crystal  space group  case  functional  remark  result
YGaS3  Ama2  interstitial Ga, in the growth that favours it most  r2SCAN+rVV10 with HSE06 band edges  further charges may be stable  formation energy with Fermi level at valence band top (charge +3) -2.50 eV; formation energy with Fermi level at valence band top (charge +2) -1.61 eV; formation energy with Fermi level at valence band top (charge +1) -0.93 eV
Ce2 Hf2 O5 Se2  I4/mmm, no. 139  -  HSE06  -  calculated least direct gap 2.32 eV
As2 Sr2 Zn1  Cmc2₁, no. 36  -  r²SCAN  -  powder d 17.4 pm/V; largest d with pump and harmonic polarised alike 37.2 pm/V; Miller ratio 0.033 pm/V
R-3c Ti2O3(01-12) on I41/a CaMoO4(001)  -  -  r2SCAN+rVV10 with HSE06 band edges  this method failed a lab check: a barrier's change between two metals on one substrate  electron barrier 0.462 eV; hole barrier 4.36 eV
C₉H₈MgN₂O₆  Cc, no. 9  -  r2SCAN+rVV10  -  formation energy -0.72 eV per atom
amorphous Al₀.₇₅La₀.₁₈Hf₀.₀₇Ox  -  -  r2SCAN+rVV10  a learned potential made the glass; this method failed its lab check; its conductivities tend to be low  Allen-Feldman thermal conductivity (100 K) 0.408 W/(m K); Allen-Feldman thermal conductivity (150 K) 0.625 W/(m K); Allen-Feldman thermal conductivity (200 K) 0.795 W/(m K); Allen-Feldman thermal conductivity (250 K) 0.922 W/(m K); Allen-Feldman thermal conductivity (400 K) 1.14 W/(m K); Allen-Feldman thermal conductivity (500 K) 1.21 W/(m K)
Ga1 S6 Y3  Cmc2₁, no. 36  small hole polaron  r²SCAN  -  trapping energy 0.28 eV; level above valence band 1.07 eV; distortion energy 0.79 eV
C16H6CoN10  P21/c  -  r2SCAN+rVV10  -  elastic constant (C46) -4.0 GPa
Co2 Hf8 Pt1  C2/m, no. 12  -  r²SCAN  -  permittivity at 633 nm (ε1) 2.6; permittivity at 633 nm (ε2) 23
TaZn  P4/mmm  -  r²SCAN  -  wavelength (dip in reflectance) 470 nm; reflectance (dip in reflectance) 44 %
Al1 Cu1 Hf1 Ni1  P3̄m1, no. 164  -  r²SCAN  -  states at the Fermi level 0.44 per eV per atom
F6 Na2 Sb1 Tl1  R3, no. 146  -  r²SCAN  -  mean Bader charge (Na) 0.91 e; mean Bader charge (Tl) 0.86 e; mean Bader charge (Sb) 2.21 e; mean Bader charge (F) -0.81 e
F14 Ga3 Na5  P2₁/c, no. 14  -  r²SCAN  -  mean Bader basin volume (Na) 8.6 Å³; mean Bader basin volume (Ga) 6.4 Å³; mean Bader basin volume (F) 14.7 Å³
1L-WSe₂/Sb (011̄2) interface  -  -  r2SCAN+rVV10 with HSE06 band edges  this method failed a lab check: a barrier's change between two contacts, against spectra  electron barrier 0.724 eV; hole barrier 1.025 eV
Pd7 Zn1  Fm3̄m, no. 225  -  r2SCAN, from the optical spectrum  -  plasma energy of the free electrons 6.15 eV
Ag2 Hg1 S1 Si1 Te3  Cm, no. 8  -  r2SCAN+D3(BJ)  -  formation energy -0.19 eV per atom